Calculated properties

formula	space group	functional	remark	result
antifluorite K2ReBr6	Fm-3m	PBEsol	not the ground state	unit cell volume (Z = 4) 1100 Å³
RbK2Cu3As2	R-3m, rhombohedral	OFR2	-	unit cell volume (hexagonal axes, 24 atoms) 584.0 Å³
Sc2Si	P-62m, hexagonal	OFR2	-	unit cell volume (9 atoms) 179.3 Å³; volume per atom 19.93 Å³
Ni2NbSn	Fm-3m, cubic	vdW-DF-cx	-	unit cell volume (Z = 4) 230.4 Å³
alpha-V2O5	Pmmn	r²SCAN	-	unit cell volume (14 atoms) 177.7 Å³; volume per atom 12.69 Å³
MgGa2Se4	P-42m	HSE06	-	unit cell volume 178.2 Å³; number of atoms in the cell 7
In7N2PAs4	Imm2, orthorhombic	PET-OMAD-S+D3(BJ) (machine-learned potential)	-	unit cell volume (Z = 2) 642.3 Å³
Na3CaMnN3	C2/m, monoclinic	r²SCAN	-	unit cell volume 552.6 Å³; number of atoms in the cell 32
Au8SF6	R-3, rhombohedral	r2SCAN+D4	-	unit cell volume (hexagonal axes) 721.8 Å³; number of formula units Z 3
Ca2NF	Fd-3m	r²SCAN	-	unit cell volume 979.2 Å³; number of formula units Z 16
Ba2OTe	P4/nmm, tetragonal	r²SCAN	-	unit cell volume 297.0 Å³; number of atoms in the cell 8
Hf2Te2HF3	Fmmm, orthorhombic	PET-MAD-S 1.6 (machine-learned potential)	-	unit cell volume (32 atoms) 750.1 Å³